Calculated properties

Crystal & Symmetry & Method & Result \\
\hline
C$_{3}$GeSnZr$_{3}$ & Amm2 & DFT (PBEsol) & minimum optical phonon frequency ω$_{min}$ at the Γ point (imaginary modes negative) 35.43 1/cm \\
gamma-eucryptite (AlLiO$_{4}$Si) & - & DFT (r2SCAN) & main Raman peak position 472 1/cm; area fraction of the most intense Raman line in per cent 15; Raman efficiency of the strongest peak 9.1 ×10⁻⁹ per cm per sr; total Raman scattering efficiency 62 ×10⁻⁹ per cm per sr; mean optical dielectric constant 2.46 \\